First-principles data

Q: What does r2SCAN+rVV10 give for Tl2CaThSe4 in P2/m, monoclinic?
A: The electron density-of-states effective mass is 3.4 mₑ, the N_c at 300 K is 1.6e+20 cm⁻³, the energy of the next conduction band above the lowest one is 0.28 eV, the hole effective mass is 0.40 mₑ, the valence band DOS mass is 0.44 mₑ and the hole effective density of states (Nv) at 300 K is 7.2e+18 cm⁻³.

Task: estimate the r²SCAN result for Ag2CuSn in Pmmm, orthorhombic.
Answer: volume per atom 17.3 Å³/atom

Q: What does r²SCAN give for Sc4Ni2In5 in Pbam, orthorhombic?
A: The volume per atom is 20.2 Å³/atom.

Task: estimate the r²SCAN result for Sn6SiO8 in P63mc, hexagonal.
Answer: powder SHG coefficient 3.64 pm/V, largest nonlinear optical coefficient d with fundamental and second harmonic polarised in the same direction 7.60 pm/V and Miller coefficient 0.052 pm/V

Task: estimate the HSE06 + spin-orbit coupling result for free holes in 1:2 ordered perovskite Ba3CaNb2O9.
Answer: Seebeck coefficient α for a doping density of 1e+18/cm³ at 300 K 750 uV/K, Seebeck coefficient α for a doping density of 1e+19/cm³ at 300 K 552 uV/K, Seebeck coefficient α for a doping density of 1e+20/cm³ at 300 K 355 uV/K and Seebeck coefficient α for a doping density of 1e+21/cm³ at 300 K 165 uV/K

Q: What does r2SCAN+rVV10 with HSE06 band edges give for a cubic cesium auride (110)/tetragonal mercuric iodide (001) stack?
A: The valence band offset of the film with respect to the substrate is 1.98 eV and the conduction band offset of the film with respect to the substrate is 1.28 eV.

Q: What does r2SCAN with HSE06 band edges give for a missing Ge atom in KGeH3 in P21/m, monoclinic?
A: The charge-state transition level (0/+2) referenced to the VBM is 1.14 eV and the charge-state transition level (0/+2) under the CBM is 1.97 eV.

Q: What does r²SCAN give for B2 TiOs in Pm-3m?
A: The total magnetic moment per atom is 0.00 Bohr magnetons per atom.

Task: estimate the optB88-vdW result for Na2HfCl4Br2 in I4/m, tetragonal.
Answer: CBM effective mass 2.43 mₑ

Q: What does r²SCAN give for the (11-26) surface of V6MnGa in R-3m?
A: The γ_surf is 2.57 J/m2.

Q: What does r²SCAN give for MgCo6Ga6 in Immm, orthorhombic?
A: The intraband plasma frequency is 4.28 eV, the rms Fermi velocity ⟨v_F²⟩^(1/2) is 4.64 ×10⁵ m/s, the ρλ is 14.4 ×10⁻¹⁶ Ω m², the lowest free-carrier plasma energy is 3.53 eV, the largest principal value of ω_p is 5.21 eV and the product of resistivity and electron mean free path along the most favourable axis is 9.68 ×10⁻¹⁶ Ω m².

Task: estimate the r2SCAN+rVV10 result for CsC4O3SF9 in P21.
Answer: EFG tensor eigenvalue V_zz for Cs 9.36 ×10²¹ V/m², η_Q(Cs) 0.33, Cs quadrupolar coupling magnitude 0.776 MHz, highest NQR transition frequency for Cs 0.164 MHz, EFG tensor eigenvalue V_zz for S 2.29 ×10²¹ V/m² and η_Q(S) 0.08

Task: estimate the rev-vdW-DF2 result for a neutral Na-on-Bi antisite in NaSc2BiO6 in R3, rhombohedral (vs. pure elements, 40 atoms/cell) (remark: doubtful: it includes the strain energy of another functional's geometry).
Answer: energy of formation 5.28 eV

Q: What does r2SCAN+U give for UTiF6 in Immm, orthorhombic?
A: The opposite-spin valence band edge below the VBM is 5.80 eV and the absolute difference between majority- and minority-spin CBM energies is 0.83 eV.

Q: What does r2SCAN+rVV10 give for K4EuP2S8 in Ibam, orthorhombic (at T = 300 K)?
A: The lattice thermal conductivity κ_L is 0.57 W m-1 K-1, the lattice thermal conductivity κ_pure of isotopically pure material is 0.57 W m-1 K-1, the lattice thermal conductivity κ_L for 100 nm grains is 0.52 W m-1 K-1, the thermal diffusivity due to phonons is 0.39 mm²/s, the isochoric heat capacity per unit volume is 1.46 MJ/(m³ K) and the heat-capacity-weighted phonon–phonon linewidth in per cent of frequency is 5.9.

Task: estimate the HSE06 + spin-orbit coupling result for conduction-band electrons in Na2PdH4 in I4/mmm, tetragonal.
Answer: Seebeck coefficient α for a doping density of 1e+18/cm³ at 300 K -474 uV/K, Seebeck coefficient α for a doping density of 1e+19/cm³ at 300 K -284 uV/K, Seebeck coefficient α for a doping density of 1e+20/cm³ at 300 K -122 uV/K and Seebeck coefficient α for a doping density of 1e+21/cm³ at 300 K -31 uV/K

Task: estimate the GGA-PBEsol result for RbClF2 in C2/m, monoclinic (remark: doubtful).
Answer: hole eff. mass (directional harmonic avg.) 4.061 mₑ

Q: What does r²SCAN give for Na2LiAlH6 in R-3, rhombohedral?
A: The EFG tensor eigenvalue V_zz for Na is 0.30 ×10²¹ V/m², the η_Q(Na) is 0.00, the Na quadrupolar coupling magnitude is 0.744 MHz, the highest NQR transition frequency for Na is 0.372 MHz, the EFG tensor eigenvalue V_zz for Li is 0.01 ×10²¹ V/m² and the η_Q(Li) is 0.00.

Task: estimate the HSE result for YLu2AlLa12O4 in Pmm2, orthorhombic (remark: doubtful: it includes the strain energy of another functional's geometry).
Answer: E_form -1.20 eV/atom

Task: estimate the r2SCAN+rVV10 with HSE06 band edges result for a substitutional La impurity at the Sr site in SrZn2Sb2 in P-3m1, trigonal (under the most favorable growth conditions for the defect).
Answer: defect formation energy ΔH_D,q (q = +1, E_F = E_V) 0.16 eV and defect formation energy ΔH_D,q (q = 0, E_F = E_V) 0.54 eV

Task: estimate the OFR2 result for Mn in Pm-3n, cubic.
Answer: near-Fermi-level density of states (DOS, window half-width ≈ 0.2 eV) 1.772 states/eV per atom

Task: estimate the r2SCAN+rVV10 result for K2YGaCl6 in R3, rhombohedral.
Answer: ab-plane effective electron mass 1.6 mₑ and m_e*[001] 1.2 mₑ

Task: estimate the HISS result for PtPdSi4 in P4/mmm, tetragonal (under 15 GPa).
Answer: calculated band-gap energy 0.00 eV

Q: What does r²SCAN give for hexagonal GdH3 (10-11) in P-3c1, trigonal (2 H termination above H and Gd)?
A: The isotropic part of the surface stress tensor (positive for tension) is 0.8 N/m.

Task: estimate the r²SCAN result for the (100) surface of MnN in F-43m (ending in Mn over N and, on the other side, ending in N over Mn).
Answer: mean surface energy γ 2.15 J/m2 and mean surface stress (f_xx + f_yy)/2 (tension positive) 0.4 N/m

Task: estimate the r²SCAN result for Mn4Zn2CN in P-3m1, trigonal.
Answer: worst-axis ρ_0λ 43.6 ×10⁻¹⁶ Ω m²

Task: estimate the r2SCAN + spin-orbit coupling result for CuCoPtS4 in Imma, orthorhombic (remark: The undoped crystal's own electrons and holes change the coefficient by 10 μV/K or more up to 10¹⁹ per cm³ at 600 K and up to 10²⁰ at 900 K, and the second set's often at heavier doping and lower temperature too. Those values, of which some even have their sign reversed, hang on the gap, and on giving electrons and holes the same relaxation time. r2SCAN usually makes a gap too narrow. HSE06 gives these bands a gap of 1.16 eV).
Answer: undoped electrical conductivity over relaxation time at 600 K 0.024 ×10¹⁸ per Ω m s and undoped electrical conductivity over relaxation time at 900 K 0.42 ×10¹⁸ per Ω m s

Task: estimate the r²SCAN result for a substitutional N impurity at the O site (next to 2 Fe and 2 Ti) in FeTi2O5 in P-1, triclinic (site fraction 1/20).
Answer: substitution energy 3.25 eV

Task: estimate the r²SCAN result for a neutral missing Ga atom in ordered Ga1.5Al0.5O3 in R-3, rhombohedral (6c site (0, 0, 0.18), under Ga-rich conditions).
Answer: formation energy before relaxation 10.92 eV and ΔM_net 3 μ_B

Task: estimate the r²SCAN result for YMgRh in Pnma, orthorhombic.
Answer: superconducting transition temperature for μ* = 0.10 0.00 K and superconducting transition temperature for μ* = 0.16 0.00 K

Task: estimate the PET-OMat-S (machine-learned potential) result for TiRhPtCu in Pmmm.
Answer: B_0 202 GPa

Task: estimate the N12 result for Bi4SeS2 in C2/m, monoclinic (remark: doubtful: it includes the strain energy of another functional's geometry).
Answer: energy of mixing ΔE_mix (reference states: Bi4Se3 and Bi4S3, both in space group R-3m) 14.08 meV/atom